Computed values

1. LaO$_{12}$Y$_7$ (space group C2/c): r²SCAN atomic volume 15.3 Å³/atom
2. Pd$_2$Se$_3$Tl (space group P$\bar{3}$m1), $\mathrm{Ir_{Pd}}$ defect (6-fold site), site fraction 1/12: PBEsol substitution energy 0.30 eV
3. I$_5$In$_4$Na (space group I4/m): r2SCAN+rVV10 electron mass m* in the basal (ab) plane 0.38 m₀, effective mass of electrons along the crystallographic c axis 0.37 m₀
4. Co$_2$Cu$_6$Ni$_3$Pt$_5$ (space group P1): r²SCAN formation energy per atom -0.05 eV/atom
5. Ba2BiTaO6 (space group C2/m): r2SCAN with HSE06 band edges (remark: The perfect crystal gains by a distortion that a defect or a carrier set off in another calculation, so it is probably unstable at 0 K, and these numbers are for the undistorted form) p-type Fermi-level pinning energy relative to the valence band maximum 0.80 eV
6. HfInZr$_6$ (space group P4/mmm): HSE12 D(E) averaged from about 0.4 eV below to about 0.4 eV above E$_F$ 0.809 states/eV per atom
7. B$_2$La$_4$N$_5$ (space group C2/m): r²SCAN second-order elastic constant C$_{46}$ 1.1 GPa
8. Cl$_6$FeHf (space group C2/c): HSE06 ε$_∞$ 3.26, refractive index n 1.80, double refraction 0.144, optical reflectivity at photon energies below E$_g$ 0.082, clamped-ion polarisability 20.3 Å³ per formula unit
9. BaAgInSe3 (space group P21/m): r2SCAN+rVV10 m$_h$* (∥ b) 0.35 m₀, effective mass of holes at 6° to the a-axis 2.4 m₀, hole effective mass m$_h$* at 6° from the (001) normal 14 m₀
10. NbS (space group P$\bar{3}$m1), $\mathrm{C_{S}}$ defect, site fraction 1/18: PBEsol+DMFT largest local d moment surviving at long times in the paramagnet 0.160 μ_B, maximum equal-time d-shell moment 1.703 μ_B
11. InPS$_4$ (space group P2$_1$/c): r2SCAN+rVV10 Bader volume averaged over In sites 17.7 Å³, Bader volume averaged over P sites 10.4 Å³, Bader volume averaged over S sites 29.4 Å³
12. Ti4Ru7Sb6 (space group Im-3m): r²SCAN unscreened plasma frequency 1.63 eV, square root of the mean-square Fermi velocity 1.65 ×10⁵ m/s, ρλ 35.9 ×10⁻¹⁶ Ω m²
13. SnTi$_3$ (space group Pm$\bar{3}$m), +1% uniaxial strain parallel to [111]: vdW-DF-cx lowest optical-branch frequency at the BZ center (negative for an imaginary mode) 161.5 cm⁻¹
14. YScCr2B8 (space group Pmc21): r²SCAN Y-4d N(E$_F$) per eV per Y atom 0.077, Sc-3d N(E$_F$) per eV per Sc atom 0.094, Cr-3d N(E$_F$) per eV per Cr atom 0.10, B-2p N(E$_F$) per eV per B atom 0.012
15. SeTeZn$_2$ (space group P$\bar{4}$m2): r2SCAN+rVV10 thermal pressure coefficient along the a axis at 300 K 1.4 MPa/K, temperature derivative of thermal pressure in the b direction at 300 K 1.4 MPa/K, c-axis thermal pressure coefficient at 300 K 1.4 MPa/K
16. C (space group Fd$\bar{3}$m), $\mathrm{Al_{C}}$–$\mathrm{P_{C}}$ complex: r²SCAN E$_b$ for $\mathrm{Al_{C}}^{+1}$ + $\mathrm{P_{C}}^{+1}$ ⇌ ($\mathrm{Al_{C}}$-$\mathrm{P_{C}}$)$^{+2}$ (> 0 is attractive) -0.94 eV, E$_b$ for $\mathrm{Al_{C}}^{0}$ + $\mathrm{P_{C}}^{+1}$ ⇌ ($\mathrm{Al_{C}}$-$\mathrm{P_{C}}$)$^{+1}$ (> 0 is attractive) -0.87 eV, E$_b$ for $\mathrm{Al_{C}}^{-1}$ + $\mathrm{P_{C}}^{+1}$ ⇌ ($\mathrm{Al_{C}}$-$\mathrm{P_{C}}$)$^{0}$ (> 0 is attractive) -0.65 eV
17. I-42d CdSnAs2(110) on F-43m ZrCoBi(110): r2SCAN+rVV10 with HSE06 band edges valence band offset E$_v$(CdSnAs$_2$) − E$_v$(ZrCoBi) -0.05 eV, conduction band offset E$_c$(CdSnAs$_2$) − E$_c$(ZrCoBi) -1.16 eV
18. OsTi$_3$ (space group Immm): vdW-DF2 formation energy per atom -0.43 eV/atom
19. Ni$_4$Pt$_7$ (space group P$\bar{1}$): r²SCAN Ni-3d N(E$_F$) per eV per Ni atom 0.91, Pt-5d N(E$_F$) per eV per Pt atom 0.68
20. BrCuSe$_3$ (space group Pmna): r²SCAN V$_{zz}$ at the Cu nucleus -1.97 ×10²¹ V/m², EFG asymmetry (Cu) 0.01, magnitude of the Cu quadrupole coupling constant 10.5 MHz, frequency of the uppermost Cu NQR line 5.24 MHz, V$_{zz}$ at the Br nucleus 20.0 ×10²¹ V/m², EFG asymmetry (Br) 0.07
21. non-crystalline Ta-Ti-Bi-O (cation ratio Ta:Ti:Bi = 50:30:20): r2SCAN+rVV10 (remark: a learned potential made the glass) harmonic specific heat at 100 K 0.141 J/g·K, harmonic specific heat at 150 K 0.207 J/g·K, harmonic specific heat at 200 K 0.259 J/g·K, harmonic specific heat at 250 K 0.297 J/g·K, harmonic specific heat at 300 K 0.326 J/g·K, harmonic specific heat at 400 K 0.363 J/g·K
22. Cd$_2$OTe$_3$Zn$_2$ (space group C2): HSE06 formation energy per atom -0.67 eV/atom
23. Co2NiAl3 (space group P4/mmm), on the lattice of Co2PtAl3: HSE06 lowest optical-branch frequency at the BZ center (negative for an imaginary mode) 118.3 cm⁻¹
24. La$_2$MgPtSe$_5$ (space group Pc): r2SCAN+rVV10 net magnetic moment μ 0.00 Bohr magnetons per atom